compound; space group; functional; result
Ti6As2O; C2/m; DFT-r2SCAN; elastic constant (C46) 8.9 GPa
NiCuZn6; I4/mmm; DFT-r2SCAN; "elastic constant (C11) 214 GPa; elastic constant (C12) 28.5 GPa; elastic constant (C13) 113 GPa; elastic constant (C33) 124 GPa; elastic constant (C44) 85.4 GPa; elastic constant (C66) 8.1 GPa"
cubic barium plumbate; Pm-3m; DFT-r2SCAN; "elastic constant (C11) 235 GPa; elastic constant (C12) 63.8 GPa; elastic constant (C44) 63.3 GPa"
Sc3Ag2Al7; R-3m; DFT-r2SCAN; "elastic constant (C11) 187 GPa; elastic constant (C12) 45.3 GPa; elastic constant (C13) 55.6 GPa; elastic constant (C33) 197 GPa; elastic constant (C44) 58.5 GPa; elastic constant (C14) -2.9 GPa"